Calculated properties

Task: estimate the optB88-vdW result for monoclinic Cs3Rb3Cl2Br4 [C2, No. 5].
Answer: formation energy per atom -2.18 eV/atom

Q: What does HSE06 give for cubic ZrP12 [Fm-3m, No. 225]?
A: The average volume per atom is 19.0 Å³/atom.